Within DFT (r2SCAN), Dy2O2(SO4) (C2/c) is found to have a √⟨u_a²⟩ of O at 298 K of 0.093 Å, a b-axis RMS displacement of O at 298 K of 0.086 Å and an rms displacement of O along c at 298 K of 0.085 Å. Within r2SCAN shifted to the HSE06 gap, Na2ZnCl4 (Pnma) is found to have a refractive index n (λ → ∞) of 1.61, a high-frequency dielectric constant ε∞ of 2.59, a refractive index at a wavelength of 589 nm of 1.63, a zero-frequency electronic birefringence Δn(0) of 0.019, a Δn at 589 nm of 0.020 and an Abbe number of 46. Within hybrid DFT (HSE06), the cadmium-zinc pair (Cd_{In}–Zn_{In}) in ZB indium phosphide (remark: the host may rearrange around Cd_In–Zn_In(0)) is found to have a spin magnetic moment in the 0 charge state of 0 μB. Sc3Mg2Cu2 (Cmmm) was studied in DFT (r2SCAN), where its cell volume per atom equals 20.0 Å3/atom. Ca₄BiAsN (Cmcm, No. 63) was studied in r2SCAN+rVV10, where its imaginary dielectric function ε2 (interband only) at 3 eV equals 2.2 and its imaginary dielectric function ε2 (interband only) at 5 eV equals 9.3. In the lab, HfO2 (monoclinic, P21/c) at ambient pressure shows a thermal conductivity of 1.14 W/(m K). In the lab, HfO2 (phase not stated) at ambient pressure shows a thermal conductivity of 1.67 W/(m K) (311 K) and a thermal conductivity of 1.7 W/(m K) (298 K, typical insulator ceramic, specific gravity 9.0). Within DFT-PBEsol, t-hafnium oxide (under 5 GPa) is found to have a lowest zone-center optical phonon frequency (negative if imaginary) of 110.0 cm-1, a directionally averaged lattice thermal conductivity κL at 300 K of 6.467 W m⁻¹ K⁻¹, a basal-plane (⊥ c) lattice thermal conductivity at T = 300 K of 7.052 W m⁻¹ K⁻¹, a phonon thermal conductivity along the c-axis at 300 K of 5.297 W m⁻¹ K⁻¹ and an orientation-averaged phonon thermal conductivity at 300 K for isotopically pure material of 6.474 W m⁻¹ K⁻¹. Ca₄NiO₆ (R-3c, No. 167) was studied in r2SCAN+U, where its Ca-projected mean phonon frequency equals 232 cm-1, its Ni-projected mean phonon frequency equals 352 cm-1 and its O-projected mean phonon frequency equals 404 cm-1. Within DFT (r2SCAN), Rb₃Ag₂O₄ (Cmcm, No. 63) is found to have a net magnetization of 0.00 μB/atom. Ge₂ON₂ (010) on barium aluminate (0001) was studied in r2SCAN+rVV10, where its separation work equals 2.33 J m-2, its minimum distance across the interface d_min equals 1.83 Å and its interface dipole Δ equals 1.48 eV. Within DFT (r2SCAN), Ba2La2O2Se2S (C2/m) is found to have a highest Γ-point phonon frequency of the simulation cell of 524.2 cm-1 and an energy relative to the composition-weighted average of Ba₂La₂O₂S₃ and Ba₂La₂O₂Se₃ in their C2/m forms of -14.93 meV atom⁻¹. Electrons in CuAlTe2 (I-42d) was studied in HSE06 + spin-orbit coupling, where its largest ratio of power factor to scattering time at 300 K equals 26 ×10¹⁰ W/(m K² s), its largest ratio of power factor to scattering time at 600 K equals 77 ×10¹⁰ W/(m K² s) and its largest ratio of power factor to scattering time at 900 K equals 120 ×10¹⁰ W/(m K² s). Within hybrid DFT (HSE06), CdBeTe2 (P3m1) is found to have a calculated Eg of 0.99 eV. Within HSE06 + spin-orbit coupling, free holes in SrCaSn (Pnma, No. 62) is found to have a thermopower at 900 K for a doping level of 1e+18 cm⁻³ of -59 uV/K, a thermopower at 900 K for a doping level of 1e+19 cm⁻³ of 368 uV/K, a thermopower at 900 K for a doping level of 1e+20 cm⁻³ of 229 uV/K and a thermopower at 900 K for a doping level of 1e+21 cm⁻³ of 91 uV/K. Within DFT-PBEsol, Pb₂Hg₄STe₅ (P3m1, No. 156) (remark: without LO-TO splitting) is found to have a highest-frequency Γ mode without LO–TO splitting of 171 cm-1. Bi₆IrO₁₂ (P-1, No. 2) was studied in DFT (r2SCAN), where its heat of formation equals -1.17 eV/atom. Within DFT (r2SCAN), lithium trifluoroberyllate (C2/c, No. 15) is found to have an electron effective mass mn* (density of states) of 0.72 m₀, an effective conduction band density of states (300 K) of 1.5e+19 per cm³, an energy separation between the two lowest conduction bands of 3.01 eV, a hole effective mass mh* of 5.1 m₀, a DOS effective mass m*_DOS (holes) of 8.1 m₀ and an effective DOS Nv (T = 300 K) of 5.8e+20 per cm³. AgCd₂InSe₄ (I-42m, No. 121) was studied in DD-r2SCANH with spin-orbit coupling, where its excess of the smallest direct bandgap over the fundamental bandgap at the DD-r2SCANH level equals 0.00 eV. Within EAM (force field), TiPt₄ (R-3m, No. 166) is found to have a compression modulus of 219 GPa. Li₄Ge₂Si₃O₁₂ (R-3c, No. 167) was studied in DFT (r2SCAN), where its net magnetization equals 0.00 μB/atom. Titanium at the vanadium position (site 1 of 3) in V₃RuRh₄ (Amm2, No. 38) (1 in every 12 substituted) was studied in SevenNet-0 (machine-learned potential), where its substitution energy equals -0.92 eV. Holes in Cs2NaErCl6 (Fm-3m) was studied in hybrid DFT (HSE06), where its largest ratio of power factor to scattering time at 300 K equals 28 ×10¹⁰ W/(m K² s), its largest ratio of power factor to scattering time at 600 K equals 44 ×10¹⁰ W/(m K² s) and its largest ratio of power factor to scattering time at 900 K equals 52 ×10¹⁰ W/(m K² s). Mn₄GeP(111) surface (Pnma, No. 62) was studied in DFT (r2SCAN), where its electron work function equals 3.74 eV. Within DFT (r2SCAN), FeCo₅Ga₂ (I4/mmm, No. 139) is found to have a heat of formation of -0.13 eV/atom. Ba₃SrSn₂O₆ (P-3m1, No. 164) was studied in r2SCAN shifted to the HSE06 gap, where its optical absorption edge at 1 μm⁻¹ (direct transitions only) equals 3.07 eV, its calculated absorption onset energy minus bandgap equals 0.37 eV, its optical absorption edge at 10 μm⁻¹ (direct transitions only) equals 3.18 eV, its α_direct at λ = 589 nm equals 0.00 per μm and its photovoltaic efficiency limit of a 0.5 μm film from direct optical transitions equals 3.2 %.